## Ba2SbSnP in P21/m
DFT (PBEsol) results
remark: doubtful: it relaxed to a cell whose proportions differ from the given one's by over 8%
volume of the conventional unit cell: 364.6 Å³
number of atoms in the cell: 10